We ran r2SCAN+U on F6 Mn2 Sr1 (P-31m) and found that its cell volume per atom is 15.3 A^3/atom.
When the (Si<sub>Hf</sub> + Ta<sub>Hf</sub>) complex in o-hafnia (Pca2<sub>1</sub>) is calculated with PBE0 (remark: the host may rearrange around Si_Hf–Ta_Hf(+3)), the (+3/+2) defect level above the top of the valence band is 0.74 eV.
We ran r2SCAN+rVV10, averaged at 300 K on InGeTe3 (P-31m) and found that its average hole effective mass is 0.50 m0.
We ran r2SCAN + spin-orbit coupling on holes in Ba2 In1 La1 O5 (Cmc2<sub>1</sub>) and found that its thermopower at 600 K for a doping level of 1e+18 cm⁻³ is 757 μV K⁻¹, its thermopower at 600 K for a doping level of 1e+19 cm⁻³ is 559 μV K⁻¹, its thermopower at 600 K for a doping level of 1e+20 cm⁻³ is 361 μV K⁻¹ and its thermopower at 600 K for a doping level of 1e+21 cm⁻³ is 168 μV K⁻¹.
When Cl1 Hg1 O4 Re1 (C2/m) is calculated with r2SCAN+rVV10 shifted to the HSE06 gap, the direct optical absorption onset E<sub>onset</sub> at 1 μm⁻¹ is 4.40 eV, the calculated onset energy in excess of the band gap E<sub>g</sub> is 0.14 eV, the direct optical absorption onset E<sub>onset</sub> at 10 μm⁻¹ is 4.87 eV, the α<sub>dir</sub>(589 nm) is 0.00 per μm and the ideal solar conversion efficiency of a 0.5 micron thick PV cell without phonon-assisted absorption is 0.0 %.
When Li2HgSiTe4 (I-42m) is calculated with r2SCAN+rVV10 shifted to the HSE06 gap, the static refractive index n(0) is 2.75, the electronic dielectric constant is 7.56, the refractive index n (λ = 589 nm) is 3.29, the zero-frequency electronic birefringence Δn(0) is 0.141, the optical birefringence at 589 nm is 0.339 and the direct optical absorption onset E<sub>onset</sub> at 1 μm⁻¹ is 1.70 eV.
When Li2SeO4·H2O (P21) is calculated with r2SCAN, the powder d<sub>eff</sub> is 0.33 pm/V, the maximum SHG coefficient d for parallel pump and harmonic polarizations is 0.52 pm/V and the Miller's delta is 0.136 pm/V.
When Bi2 Ce1 Cs3 S6 (C2/m) is calculated with r2SCAN+rVV10, the electron effective mass is 0.88 m0.
We ran r2SCAN on MgPd2In6 (C2/m) and found that its CIELAB lightness L* is 89, its a* is 1, its CIELAB b* (+ yellow, − blue) is 1 and its C* is 1.
We ran r2SCAN on Zr2Pt2AlBi (I-42d) and found that its wavenumber of the most intense Raman band is 115 cm-1, its percentage share of the strongest Raman line in the spectrum's area is 30, its Raman efficiency dS/dΩ of the most intense line is 3900 ×10⁻⁹ per cm per sr, its Raman efficiency (total) is 13000 ×10⁻⁹ per cm per sr and its average ion-clamped dielectric constant is 17.32.
We ran r2SCAN+rVV10 on a Zn<sub>Co</sub> center (site 1 of 6) in Co1 Pd1 (P3m1) (5.56% Zn) and found that its DOS within ~0.4 eV of E<sub>F</sub> is 0.863 states/eV per atom, its spin polarization near the Fermi level is -55.00 %, its net magnetic moment of the simulation cell (spin only) is 37.7 μB and its maximum spin magnetic moment on a single atom is 2.082 μB.
When As2 Cs1 K1 O4 (C2) is calculated with PBEsol, the cell volume per atom is 20.1 A^3/atom.
We ran r2SCAN+rVV10 with HSE06 band edges on the tetragonal AlInAs<sub>2</sub> (100) [zincblende (110)]/tetragonal La<sub>2</sub>O<sub>2</sub>Te (103) interface and found that its VBM of AlInAs<sub>2</sub> relative to La<sub>2</sub>O<sub>2</sub>Te is 0.35 eV and its CBM of AlInAs<sub>2</sub> relative to La<sub>2</sub>O<sub>2</sub>Te is -0.87 eV.
When Mg1 Rh3 Ti2 (P4/mmm) is calculated with r2SCAN, the unscreened Drude plasma energy is 3.48 eV, the minimum unscreened plasma energy over polarizations is 1.94 eV, the energy of the lowest-lying plasmon is 10.75 eV, the solar absorptance α<sub>s</sub> (opaque) is 46 %, the visible transmittance T<sub>vis</sub> at a film thickness of 10 nm is 26 % and the width of the hyperbolic frequency range is 0.00 eV.
When monoclinic Y<sub>2</sub>S<sub>3</sub> (10-1)/orthorhombic Rb<sub>2</sub>S<sub>3</sub> (110) is calculated with r2SCAN+rVV10, the work of separation is 0.423 J/m², the shortest interatomic distance across the interface is 2.79 Å and the interface dipole (ID) is 1.03 eV.
When Bi1 Fe1 O6 Pa1 (Cmm2) is calculated with HSE06, the maximum absolute local magnetic moment on Fe (atomic-sphere integration) is 4.05 μB and the maximum absolute local magnetic moment on O (atomic-sphere integration) is 0.13 μB.
We ran HSE06 on C<sub>12</sub>H<sub>14</sub>O<sub>7</sub> (P2<sub>1</sub>) and found that its calculated energy gap is 5.38 eV.
We ran r2SCAN+rVV10 on CsCl-type NdZn (110)/orthorhombic V<sub>3</sub>B<sub>4</sub> (001) and found that its work of separation is 3.70 J/m², its shortest interatomic distance across the interface is 2.29 Å and its Φ(NdZn) − Φ(V<sub>3</sub>B<sub>4</sub>) is -0.74 eV.
We ran PBEsol+DMFT on Pd2Ni (I4/mmm) (+3% uniaxial strain along [001], other dimensions held) and found that its maximum dynamically screened moment of a d shell in the paramagnetic state is 0.774 μB and its maximum equal-time d-shell moment is 1.064 μB.
We ran r2SCAN+U on Ca1 O7 P2 V1 (P-1) and found that its high-frequency edge of the phonon DOS is 1231 cm-1, its highest LO phonon frequency at Γ is 1231 cm-1, its average phonon wavenumber is 491 cm-1, its Debye temp. (from avg. phonon frequency) is 942 K, its widest phononic band gap is 181 cm-1 and its vibrational zero-point energy is 91.3 meV atom⁻¹.
We ran r2SCAN on a Mn<sub>W</sub> center in tetragonal barium tungstate (1 in 4) and found that its net magnetic moment of the simulation cell (spin only) is 1 μB and its maximum spin magnetic moment on a single atom is 0.810 μB.
When a Ti<sub>Al</sub> center in Al1 Cl6 I1 (P2<sub>1</sub>) is calculated with r2SCAN+rVV10 with HSE06 band edges, the zero-phonon line for hole capture in charge state 0 is 1.75 eV and the lattice reorganization energy λ (h⁺ capture, initial q = 0) is 1.71 eV.
We ran r2SCAN on Y2Ni4SbAs3 (P-4m2) and found that its ε<sub>2</sub> at 3 eV excluding the intraband (Drude) term is 11 and its ε<sub>2</sub> at 5 eV excluding the intraband (Drude) term is 7.7.
We ran r2SCAN + spin-orbit coupling on Cr1 Rh1 V2 (P4/mmm) and found that its magneto-crystalline anisotropy energy density K<sub>MCA</sub> is 0.21 MJ/m³, its magnetic anisotropy energy (MAE) is 0.024 meV per magnetic atom, its magnetocrystalline anisotropy field μ₀H_A is 2.3 T, its magnetic hardness parameter √(K/(μ₀M_s²)) is 2.19, its theoretical (BH)_max is 11 kJ/m³ and its μ₀M_spin is 0.24 T.